Computed values

When AgLa3GeTe7 in P63, #173 (at a temperature of 600 K) is calculated with r2SCAN+rVV10, the percentage ratio of third-order to harmonic forces under classical thermal sampling is 27, the four-phonon percentage of the total scattering rate of heat-carrying phonons is 10 and the coherence contribution to lattice thermal conductivity in percent is 30.
We ran r2SCAN+rVV10 on K6Cl5F in C2/m and found that its E_above_hull is 30 meV atom⁻¹, its cohesive energy Ec is 3.45 eV/atom and its ρ is 2.11 g/cc.